First-principles data

rhombohedral MgSeO3·6H2O (R3, No. 146); r2SCAN+rVV10; Pugh's ratio B/G: 2.75; longitudinal sound velocity: 4.86 km/s; shear wave velocity: 2.41 km/s; Debye velocity: 2.70 km/s; T_Debye: 393 K; minimum phonon thermal conductivity: 1.3 W/m-K
trigonal RbMgRhCl6 (P312, No. 149); DFT (PBEsol); lowest zone-center optical phonon frequency (negative if imaginary): 55.94 cm^-1; orientationally averaged electronic relative permittivity εr,∞: 3.167; directionally averaged long-wavelength refractive index: 1.780; birefringence (ne − no): -0.205
orthorhombic Ca3In2As4 (Pnnm, No. 58), Li replacing Ca, site at 0 0 0, multiplicity 2, Wyckoff letter a; r2SCAN+rVV10 with HSE06 band edges; (0/−) level relative to the valence band maximum: 0.01 eV; (0/−) level's depth below the conduction band minimum: 0.86 eV
GaAl7O12 (R-3), electrons; HSE06+SOC; Seebeck coefficient S at room temperature and doping concentration 1e+18 cm⁻³: -377 μV/K; Seebeck coefficient S at room temperature and doping concentration 1e+19 cm⁻³: -189 μV/K; Seebeck coefficient S at room temperature and doping concentration 1e+20 cm⁻³: -56 μV/K
(100) monoclinic CoSiTe surface (P21/c, No. 14), spin polarization neglected; r2SCAN+rVV10; specific surface energy: 1.00 J m-2
C10H12CdN10O12 (P-1); r2SCAN+rVV10; calculated lowest direct bandgap: 3.68 eV
MnRh (Pm-3m), +1.6% biaxial strain in the (110) plane; DFT (r2SCAN); lowest zone-center optical phonon frequency (negative if imaginary): 213.2 cm^-1
cubic La4N3 (Pm-3m, No. 221); DFT (r2SCAN); mean atomic volume: 21.0 Å³/atom
rhombohedral PbLu2Br2 (R-3m, No. 166); r2SCAN+rVV10 shifted to the HSE06 gap; index of refraction at 589 nm for light polarized perpendicular to the c-axis: 1.37; RI at 589 nm (along c): 3.58
tetragonal Fe4S3 (P4/nmm, No. 129); r2SCAN+rVV10; mean atomic volume: 17.4 Å³/atom
Pm-3m ScAl3(111) on Fd-3m MgCu2(111); r2SCAN+rVV10; ideal work of separation: 3.24 J m-2; minimum distance across the interface d_min: 2.49 Å; contact potential difference (CPD): -0.111 eV
trigonal La3Ag2Al (P-3m1, No. 164); DFT (r2SCAN); average volume of lanthanum atoms by Bader partitioning: 25.4 Å3; average volume of silver atoms by Bader partitioning: 30.0 Å3; average volume of aluminum atoms by Bader partitioning: 31.8 Å3
CaSc2O4 (Fd-3m), Co on Sc's site; r2SCAN with HSE06 band edges (remark: further charges may be stable); (2+/+) level relative to the valence band maximum: 0.78 eV; (2+/+) level's depth below the conduction band minimum: 4.79 eV; (+/0) level relative to the valence band maximum: 1.79 eV; (+/0) level's depth below the conduction band minimum: 3.78 eV; (0/−) level relative to the valence band maximum: 2.87 eV; (0/−) level's depth below the conduction band minimum: 2.71 eV
tetragonal Na2ZnSiTe4 (I-4, No. 82); DFT (PBEsol); elastic constant C44: 11.10 GPa
orthorhombic AsPO5 (P212121, No. 19); DFT (r2SCAN); formation energy per atom: -1.74 eV atom⁻¹
tetragonal MgMnCo2C (P4/mmm, No. 123); DFT (r2SCAN); minimum cobalt–carbon bond distance d_min: 1.93 Å; minimum manganese–carbon bond distance d_min: 1.96 Å; minimum magnesium–manganese bond distance d_min: 2.73 Å